DFT results

r²SCAN predicts that Ta₅B₂P(001) surface in I4/mcm (a half layer of P termination above 2 Ta) has a direction-averaged surface stress (tensile positive) of 2.8 N/m.

HSE06 gives NaSO₄(001) surface in P1̄ (11.5 Å thick) a surface electron affinity of 1.77 eV.

r2SCAN + SOC predicts that Lu₂PbAt₂ in P3̄m1 has a r2SCAN band gap with spin-orbit coupling of 0.00 eV.

HISS predicts that Ag₂Cu₂Sn in I4mm has a near-Fermi-level density of states (DOS, window half-width ≈ 0.2 eV) of 0.231 states/eV per atom.

r²SCAN predicts that ThRu₂Si₂ in I4/mmm has a pressure shift rate of the highest-frequency vibrational mode of 2.8 cm-1/GPa, a mode Grüneisen parameter γ of the highest optical phonon of 1.24, a lowest mode Grüneisen parameter γi, excluding modes below 50 cm-1 of 0.9 and a bulk modulus of 172 GPa.

r²SCAN gives HfZr₂Zn₃ in P4/mmm a nearest-neighbour Hf–Zn distance of 2.84 Å and a nearest-neighbour Zr–Zn distance of 2.87 Å.

r²SCAN gives Ga₂Al₄Sb₃As₃ in Cm a volumetric mass density of 4.442 g/cm³, a nearest-neighbor distance averaged over all atoms of 2.526 Å, a cell length a of 21.80 Å, a unit-cell parameter b of 4.195 Å, a c-axis length of 7.260 Å and a β (conventional cell) of 109.4 °.

r2SCAN+U predicts that K₃Mn₂F₇ in I4/mmm has a net spin moment of 0.00 μ_B/atom.